DFT results

At the DFT (r2SCAN) level, the (100) surface of GeSi2O6 [Pnma] (against: GaAs) shows an E_vac − E_VBM (semilocal DFT) of 8.71 eV and a surface electron affinity at the semilocal level of 3.98 eV.
At the r2SCAN+rVV10 level, a (01-12)-oriented surface of ZnCN2 [R-3m, rhombohedral] shows an E_vac − E_VBM (semilocal DFT) of 5.65 eV and a surface electron affinity at the semilocal level of 3.15 eV.
At the r2SCAN+rVV10 level, a (110)-oriented surface of Sn2HgMgP4 [I-4, tetragonal] shows an E_vac − E_VBM (semilocal DFT) of 5.47 eV and a surface electron affinity at the semilocal level of 4.48 eV.
According to r2SCAN+rVV10, a (110)-oriented surface of Sn4PbO10 [P42/mnm, tetragonal] has an E_vac − E_VBM (semilocal DFT) of 8.02 eV and a surface electron affinity at the semilocal level of 6.96 eV.
At the r2SCAN+rVV10 level, a (001)-oriented surface of Li4O3H2 [I4/mmm, tetragonal] shows an E_vac − E_VBM (semilocal DFT) of 4.45 eV and a surface electron affinity at the semilocal level of -0.07 eV.
At the r2SCAN+rVV10 level, the (100) surface of galena (PbS) [Fm-3m] (atoms: as cut) shows an E_vac − E_VBM (semilocal DFT) of 4.18 eV and a surface electron affinity at the semilocal level of 3.74 eV. As measured, PbS (Fm-3m) has a surface ionisation energy of 5 eV (photoemission threshold) and a surface electron affinity of 4.6 eV (300 K).